Task: estimate the a learned potential, harmonic, on a structure that the potential relaxed and DFT didn't result for TiMo₄N₃ (Cmcm).
Answer: edge ratio ν_high/ν_low of the lowest-lying vibrational band gap predicted by an ML potential (1 for a gapless spectrum) 1.58, E_ZP (ML potential) 63.1 meV per atom and vibrational contribution to the entropy at T = 298 K (ML potential) 164.8 J/(mol K)

Q: What does PET-MAD, harmonic, on a structure that the potential relaxed and DFT didn't give for Ga₂SiO₅ (Pnma)?
A: The edge ratio ν_high/ν_low of the lowest-lying vibrational band gap predicted by an ML potential (1 for a gapless spectrum) is 1.03, the E_ZP (ML potential) is 83.7 meV per atom and the vibrational contribution to the entropy at T = 298 K (ML potential) is 129.6 J/(mol K).

Q: What does PET-MAD, harmonic, on a structure that the potential relaxed and DFT didn't give for NiAlAsSe (P-3m1)?
A: The edge ratio ν_high/ν_low of the lowest-lying vibrational band gap predicted by an ML potential (1 for a gapless spectrum) is 1.13, the E_ZP (ML potential) is 36.6 meV per atom and the vibrational contribution to the entropy at T = 298 K (ML potential) is 126.8 J/(mol K).

Task: estimate the a learned potential, harmonic, on a structure that the potential relaxed and DFT didn't result for LaAg₂Cd₉ (I4₁/amd) (element: La).
Answer: edge ratio ν_high/ν_low of the lowest-lying vibrational band gap predicted by an ML potential (1 for a gapless spectrum) 1, E_ZP (ML potential) 18.3 meV per atom, vibrational contribution to the entropy at T = 298 K (ML potential) 552 J/(mol K), La phonon band center (MLIP) 78 1/cm and MLIP-predicted per-axis RMS thermal displacement of La atoms at 298 K 0.103 Å

Q: What does PET-OMat, harmonic, on a structure that the potential relaxed and DFT didn't give for TaFe₂Rh (P4/mmm)?
A: The edge ratio ν_high/ν_low of the lowest-lying vibrational band gap predicted by an ML potential (1 for a gapless spectrum) is 1, the E_ZP (ML potential) is 32.2 meV per atom and the vibrational contribution to the entropy at T = 298 K (ML potential) is 130.0 J/(mol K).

Q: What does a learned potential, harmonic, on a structure that the potential relaxed and DFT didn't give for ZrRu₃C (Pm-3m)?
A: The edge ratio ν_high/ν_low of the lowest-lying vibrational band gap predicted by an ML potential (1 for a gapless spectrum) is 1.56, the E_ZP (ML potential) is 51.5 meV per atom and the vibrational contribution to the entropy at T = 298 K (ML potential) is 123.5 J/(mol K).

Task: estimate the PET-MAD, harmonic, on a structure that the potential relaxed and DFT didn't result for ZrTa2Ge3 (P21/c).
Answer: edge ratio ν_high/ν_low of the lowest-lying vibrational band gap predicted by an ML potential (1 for a gapless spectrum) 1.04, E_ZP (ML potential) 29.9 meV per atom and vibrational contribution to the entropy at T = 298 K (ML potential) 204.0 J/(mol K)

Q: What does a learned potential, harmonic, on a structure that the potential relaxed and DFT didn't give for HfTi₃Ir₄GeSb₃ (P-4m2)?
A: The edge ratio ν_high/ν_low of the lowest-lying vibrational band gap predicted by an ML potential (1 for a gapless spectrum) is 1, the E_ZP (ML potential) is 32.2 meV per atom and the vibrational contribution to the entropy at T = 298 K (ML potential) is 386 J/(mol K).

Q: What does a learned potential, harmonic, on a structure that the potential relaxed and DFT didn't give for AgIn(SO₄)₂ (C2/m)?
A: The edge ratio ν_high/ν_low of the lowest-lying vibrational band gap predicted by an ML potential (1 for a gapless spectrum) is 1.26, the E_ZP (ML potential) is 90.3 meV per atom and the vibrational contribution to the entropy at T = 298 K (ML potential) is 248 J/(mol K).

Q: What does a learned potential, harmonic, on a structure that the potential relaxed and DFT didn't give for Y₅Ga₂Pb₁₃ (P4/mmm) (element: Y)?
A: The edge ratio ν_high/ν_low of the lowest-lying vibrational band gap predicted by an ML potential (1 for a gapless spectrum) is 1, the E_ZP (ML potential) is 14.2 meV per atom, the vibrational contribution to the entropy at T = 298 K (ML potential) is 1052 J/(mol K), the Y phonon band center (MLIP) is 90 1/cm and the MLIP-predicted per-axis RMS thermal displacement of Y atoms at 298 K is 0.155 Å.

Q: What does PET-OMat, harmonic, on a structure that the potential relaxed and DFT didn't give for CoZn₂In (P-42₁m)?
A: The edge ratio ν_high/ν_low of the lowest-lying vibrational band gap predicted by an ML potential (1 for a gapless spectrum) is 1.04, the E_ZP (ML potential) is 26.2 meV per atom and the vibrational contribution to the entropy at T = 298 K (ML potential) is 152.8 J/(mol K).

Task: estimate the PET-OMat, harmonic, on a structure that the potential relaxed and DFT didn't result for Mg2VSe4F (P21/m).
Answer: edge ratio ν_high/ν_low of the lowest-lying vibrational band gap predicted by an ML potential (1 for a gapless spectrum) 1.24, E_ZP (ML potential) 41.8 meV per atom and vibrational contribution to the entropy at T = 298 K (ML potential) 237.6 J/(mol K)

Task: estimate the PET-MAD, harmonic, on a structure that the potential relaxed and DFT didn't result for Ta₃Sb₄ (C2/m).
Answer: edge ratio ν_high/ν_low of the lowest-lying vibrational band gap predicted by an ML potential (1 for a gapless spectrum) 1, E_ZP (ML potential) 24.5 meV per atom and vibrational contribution to the entropy at T = 298 K (ML potential) 268.1 J/(mol K)

Task: estimate the PET-OMat, harmonic, on a structure that the potential relaxed and DFT didn't result for Zr₆AlGe (Cm).
Answer: edge ratio ν_high/ν_low of the lowest-lying vibrational band gap predicted by an ML potential (1 for a gapless spectrum) 1, E_ZP (ML potential) 28.6 meV per atom and vibrational contribution to the entropy at T = 298 K (ML potential) 279.2 J/(mol K)

Q: What does a learned potential, harmonic, on a structure that the potential relaxed and DFT didn't give for LaAu3In2 (P63/mmc)?
A: The edge ratio ν_high/ν_low of the lowest-lying vibrational band gap predicted by an ML potential (1 for a gapless spectrum) is 1, the E_ZP (ML potential) is 16.4 meV per atom and the vibrational contribution to the entropy at T = 298 K (ML potential) is 295.8 J/(mol K).

Task: estimate the PET-MAD, harmonic, on a structure that the potential relaxed and DFT didn't result for CaAg₂HfO₄ (Pbcn).
Answer: edge ratio ν_high/ν_low of the lowest-lying vibrational band gap predicted by an ML potential (1 for a gapless spectrum) 1.03, E_ZP (ML potential) 54.8 meV per atom and vibrational contribution to the entropy at T = 298 K (ML potential) 208.0 J/(mol K)